First-principles data

formula; symmetry; method; remark; result
MoLiNaO₄; Cmcm, no. 63; hybrid DFT (HSE06); -; "theoretical direct band gap 5.90 eV; theoretical E_g (with SOC) 5.78 eV"
RbPu2Br7; Cmmm; hybrid DFT (HSE06); -; theoretical direct band gap 3.01 eV
Zn4Be3Si3O13; P-43n; hybrid DFT (HSE06); -; theoretical direct band gap 5.16 eV
ZrHo₃K₃Se₈; R3̄m, no. 166; hybrid DFT (HSE06); 4f levels left out; theoretical direct band gap 2.16 eV